At the r2SCAN level, SrRhPtGe2 (I-4m2) shows a N(EF) of 0.69 per eV per atom.

At the HSE06 level, La on Zr's site next to Sr on Hf's site in HfZrO4 (Pc) (an ordered alloy) (remark: the host may rearrange around La_Zr–Sr_Hf(+2); another spin is within 0.1 eV) shows a total magnetic moment in charge state +2 of 3 μB.

According to r²SCAN+rVV10, KAuThTe3 (Cmcm) has a hull distance of 0.0 meV per atom, an E_coh of 4.25 eV per atom, a D_calc of 7.14 g/cm^3 and a formation energy per atom including spin-orbit coupling of -1.140 eV per atom.

At the r2SCAN level, Mn3Fe3(PO4)4 (P-1) shows a bulk modulus B of 88 GPa.

According to HSE06, a Ta atom occupying a Hf lattice site neighboring an interstitial H atom in hafnium dioxide (Pca21) has a (+2/0) defect level above the top of the valence band of 3.76 eV, a (+2/0) defect level below the bottom of the conduction band of 2.33 eV, a (0/−1) defect level above the top of the valence band of 4.83 eV, a (0/−1) defect level below the bottom of the conduction band of 1.26 eV, a (−1/−2) defect level above the top of the valence band of 5.13 eV and a (−1/−2) defect level below the bottom of the conduction band of 0.95 eV.

At the r2SCAN level, Zn4Ga5Al2 (C2/m) shows a ρλ figure of merit along the worst transport axis of 12.5 ×10⁻¹⁶ Ω m².

According to r²SCAN+rVV10, C15H16N2O4 (P-1) has a hull distance of 169 meV per atom, an E_coh of 4.98 eV per atom and a D_calc of 1.50 g/cm^3.

According to HSE06, In2Li2SrP2 (R-3m) (remark: doubtful: it includes the strain energy of another functional's geometry) has an E_form of -0.54 eV per atom.

According to HSE06, Al6N5P (P31m) (+2.4% biaxial strain in the (0001) plane) has a calculated energy band gap of 4.06 eV.

According to r2SCAN, Rb3TeF (Pm-3m) (+3% biaxial strain in the (001) plane) has an average volume per atom of 35.3 A^3/atom.

At the r²SCAN+U level, V2P2O7 (C2/m) shows an average spin moment ms per V site including the moments it induces of 3 μB.

At the PET-OMat-S (machine-learned potential) level, a neutral Pd antisite on the Mg site in Mg2Pd5Au5 (C2/m) (supercell size: 36 atoms, reference: pure elements) shows a formation energy of 1.67 eV.

According to r2SCAN, Y4Pd2Ga5 (P2/m) has a R at λ = 450 nm of 49 %, a R at λ = 550 nm of 55 %, a R at λ = 633 nm of 59 % and a R at λ = 650 nm of 61 %.

At the MACE-MPA-0 (machine-learned potential) level, a neutral vacancy on the Hf sublattice (site 3 of 3) in Hf3Ta4NbC8 (Cm) (supercell size: 48 atoms, reference: pure elements) shows a formation energy of 5.89 eV.

At the HSE06 level, InGa4P3As2 (R3m) (uniaxial [11-20] strain of +0.5%) shows an average volume per atom of 22.5 A^3/atom.

According to r²SCAN with spin–orbit coupling, mobile electrons in Ca4Se3S (P4/mmm) has an absolute Seebeck coefficient S(T = 900 K) at doping level N = 1e+18 cm⁻³ of -640 uV/K, an absolute Seebeck coefficient S(T = 900 K) at doping level N = 1e+19 cm⁻³ of -442 uV/K, an absolute Seebeck coefficient S(T = 900 K) at doping level N = 1e+20 cm⁻³ of -249 uV/K and an absolute Seebeck coefficient S(T = 900 K) at doping level N = 1e+21 cm⁻³ of -92 uV/K.